Calculated properties

B1WC gives GaAgSO (C2, no. 5) (remark: doubtful: a label or description may not fit the structure that was computed) a median energy of optical excitations of 7.089 eV.
HSE06+BSE gives Al<sub>4</sub>CO<sub>4</sub> (Cmc2<sub>1</sub>, no. 36) (+1% axial strain in the [100] direction) a median energy of optical excitations of 8.488 eV.
rev-vdW-DF2 predicts that CN<sub>6</sub>O (Pnma, no. 62) (under 3 GPa pressure) has a median energy of optical excitations of 6.060 eV.
r2SCAN predicts that Sr2TeSeV4O16 (C2/m) has a median energy of optical excitations of 5.838 eV.
PBEsol gives potassium fluorotitanate (Fm-3m) a median energy of optical excitations of 10.21 eV.
mBJ predicts that ScKO<sub>2</sub> (P6<sub>3</sub>/mmc, no. 194) has a median energy of optical excitations of 8.857 eV.